{"formula": "rhombohedral Rh4BiP3S4", "sg": "R3", "case": "P1 ordering, 50% unlike pairs", "xc": "r²SCAN", "energy relative to the ordered R3 structure [meV per atom]": 0.004}